Computed values

QSGW with the vertex predicts that rutile TiO2 (P42/mnm) has a band gap by QSGW with the vertex of 3.79 eV and a least direct gap by QSGW with the vertex of 3.84 eV. Experimentally, TiO2 (P42/mnm) has a band gap of 3.0 eV (rutile, direct) and a smallest direct gap of 3.2 eV (rutile).
QSGW with the vertex predicts that Zr2N2Se (P-3m1, trigonal) has a band gap by QSGW with the vertex of 1.45 eV and a least direct gap by QSGW with the vertex of 2.71 eV.